First-principles data

* CaMn2(PO4)2 (C2/c, #15): r²SCAN+U mean Bader charge on calcium atoms 1.67 e, mean Bader charge on manganese atoms 1.58 e, mean Bader charge on phosphorus atoms 3.87 e, mean Bader charge on oxygen atoms -1.57 e
* SrCaO2 (I41/amd, #141), lithium-for-strontium substitution, under the most favorable growth conditions for the defect: r²SCAN with HSE06 band edges (remark: further charges may be stable) E_f(q = +1, EF = E_VBM) 1.91 eV, E_f(q = 0, EF = E_VBM) 1.65 eV, E_f(q = -1, EF = E_VBM) 2.60 eV
* Mg2WPd9 (P4/mmm, #123): DFT (r2SCAN) shear modulus G 66.1 GPa, Young's modulus E 175 GPa, Poisson's ratio σ 0.32, crystal density 10.9 g/cm³, bulk modulus 163 GPa, universal anisotropy index A^U 1.0
* P-6m2 WC(10-10) deposited on P21/c SrBiO3(010): r²SCAN+rVV10 shortest interatomic distance across the interface 1.33 Å, interface dipole (ID) 1.12 eV
* MgZrAs2 (R-3m, #166): DFT (r2SCAN) calculated band gap 0.00 eV
* Li2MgHfO4 (I-4m2): DFT (r2SCAN) mn* parallel to the (001) plane 0.42 mₑ, electron effective mass along c 10 mₑ
* Ca2Ag2Bi2Se3S3 (Pm, #6): DFT (r2SCAN) cell volume per atom 26.0 Å3/atom
* Mg3Ga2Te4O18 (P321, #150): r²SCANh calculated minimum direct energy gap 3.10 eV, calculated band gap with SOC 3.05 eV, crystal density 5.75 g/cm³, formation energy ΔEcp relative to the most competing phases 41 meV atom⁻¹
* CsLiCeBr6 (P-31c): r²SCAN+rVV10 mean Cs Bader volume 39.5 Å3, mean Li Bader volume 3.9 Å3, mean Ce Bader volume 18.7 Å3, mean Br Bader volume 41.5 Å3
* rucklidgeite (PbBi2Te4): HSE06 + spin-orbit coupling intrinsic a-axis thermopower at 300 K -63 μV K⁻¹, intrinsic a-axis thermopower at 600 K 4 μV K⁻¹, Seebeck coefficient along c at zero doping and T = 300 K 281 μV K⁻¹, Seebeck coefficient along c at zero doping and T = 600 K 310 μV K⁻¹, Seebeck coefficient along c at zero doping and T = 900 K 272 μV K⁻¹
* LiNb3O8 (P21/c, #14): DFT (r2SCAN) electron effective mass 4.50 mₑ
* Ti2Pt3 (C2/m): hybrid DFT (HSE06) cell volume per atom 15.2 Å3/atom
* Sc2S2BrI (Pmm2), sheet, 1 layer: r²SCAN+rVV10 (remark: doubtful) E_vac − E_CBM 4.26 eV
* Ag3Mg4Mo6O24 (P-1, #2): DFT (r2SCAN) silver 4d density of states at the Fermi energy per eV per silver atom 1.47, molybdenum 4d density of states at the Fermi energy per eV per molybdenum atom 0.063, oxygen 2p density of states at the Fermi energy per eV per oxygen atom 0.14
* KBePO4 (Pna21, #33), carbon-for-oxygen substitution, site at 0.01 0.59 0.01, multiplicity 4, Wyckoff letter a: hybrid DFT (HSE06) charge-state transition level (2+/+) referenced to the VBM 1.69 eV, charge-state transition level (2+/+) under the CBM 5.52 eV, charge-state transition level (+/0) referenced to the VBM 3.96 eV, charge-state transition level (+/0) under the CBM 3.24 eV, charge-state transition level (0/-) referenced to the VBM 4.51 eV, charge-state transition level (0/-) under the CBM 2.70 eV
* Cu2HgSnS2Te2 (C2, #5): DFT (r2SCAN) a 12.99 Å, lattice constant b 5.903 Å, c-axis length 5.923 Å
* Fe2VS4 (Cm): DFT (r2SCAN) zz component of the V electric-field-gradient tensor in its principal axis system -1.73 ×10²¹ V/m², V-site field-gradient asymmetry parameter 0.30, absolute value of eQV_zz/h at the vanadium nucleus 2.18 MHz, maximum vanadium nuclear quadrupole resonance (NQR) frequency 0.462 MHz
* VRh4Pt3 (I4/mmm, #139): DFT (r2SCAN) mean interband ε″ (800–2500 nm) 107
* Hf4RhCu (Cmmm): r²SCAN-L cell volume per atom 18.7 Å3/atom
* HfCuGe2(100) surface (P4/nmm, #129), 3.8 Å thin film: DFT (r2SCAN) surface energy σ 1.43 J/m²
* SrAg2NiF6 (P21/c, #14): hybrid DFT (HSE06) largest unsigned sphere-projected magnetic moment among nickel sites 1.76 μB
* HfSnS2Se2 (C2/m, #12): rVV10 bulk modulus B 35 GPa
* CuNb3O8 (P21/c, #14), interstitial niobium: r²SCAN with HSE06 band edges number of unpaired spins in charge state +1 0.00, number of unpaired spins in charge state 0 1, number of unpaired spins in charge state -1 0.00
* C5H6O3 (P21/c, #14): r²SCAN+rVV10 H–O nearest-neighbor distance 1.01 Å, C–H nearest-neighbor distance 1.09 Å, C–O nearest-neighbor distance 1.21 Å
* Mo5Ge3 (P63/mcm, #193): rev-vdW-DF2 ΔEf -0.01 eV atom⁻¹
* KLi2(OH)3 (P21/m, #11): r²SCAN+rVV10 avg. on-site spring constant k of K 42 N/m, avg. on-site spring constant k of Li 98 N/m, avg. on-site spring constant k of O 335 N/m, avg. on-site spring constant k of H 269 N/m
* α-Al2O3 (R-3c, #167), titanium-for-aluminum substitution next to a silicon-for-aluminum substitution: hybrid DFT (HSE06) charge-state transition level (2+/+) referenced to the VBM 3.59 eV, charge-state transition level (2+/+) under the CBM 4.52 eV, charge-state transition level (+/0) referenced to the VBM 5.81 eV, charge-state transition level (+/0) under the CBM 2.30 eV, charge-state transition level (0/-) referenced to the VBM 7.15 eV, charge-state transition level (0/-) under the CBM 0.96 eV
* Sr5Ge2N6(110) surface (C2/c, #15), outermost layer N, subsurface Sr, GeN, Sr, N and Sr, from the bulk band edges: hybrid DFT (HSE06) E_vac − E_VBM 3.13 eV
* La6AlSb2 (P-62m, #189): r²SCAN+rVV10 density of electronic states at εF 0.51 per eV per atom
* CoTcF6 (R-3, #148): hybrid DFT (HSE06) largest unsigned sphere-projected magnetic moment among cobalt sites 2.65 μB, largest unsigned sphere-projected magnetic moment among technetium sites 1.77 μB
* Y3MgCo2 (P4/mmm): DFT (r2SCAN) worst-axis resistivity scaling figure of merit ρ0 × λ 27.3 ×10⁻¹⁶ Ω m², transport spin polarisation 69 %
* CdBeO2 (Pna21, #33): DFT (r2SCAN) m*h,∥c 0.95 mₑ, m*h,b 3.0 mₑ, a-axis hole mass mh,a 6.1 mₑ